DFT results

At the LDA level, marcasite-type ruthenium diarsenide (Pnnm, No. 58) shows a conventional cell volume (Z = 2) of 98.06 Å³.
At the r2SCAN level, SrWN3 (C2/m) shows a conventional cell volume of 323.8 Å³ and a number of formula units Z of 4.
According to r2SCAN+D4, barium germanide (Ba6Ge25) (P4_132, No. 213) has a conventional cell volume of 3115 Å³, a number of formula units Z of 4 and a volume per atom of 25.12 Å³.
At the PET-OMat-S (machine-learned potential) level, La2AsSe (Fmmm) shows a conventional cell volume of 1861 Å³ and a number of formula units Z of 16.
According to PBEsol, the Ni-Ag compound Ni4Ag (I4/m, No. 87) has a conventional cell volume of 116.3 Å³, a number of formula units Z of 2 and a volume per atom of 11.63 Å³.
At the r2SCAN level, Cr3N2 (R-3m) shows a conventional cell volume (hexagonal axes, 15 atoms) of 130.8 Å³ and a volume per atom of 8.723 Å³.
According to LDA, the U-Co-Ga compound UCoGa5 (P4/mmm, No. 123) has a conventional cell volume (7 atoms) of 112.0 Å³.
According to PBEsol, Hf2CN (P4/nmm) has a conventional cell volume of 94.25 Å³ and a number of formula units Z of 2.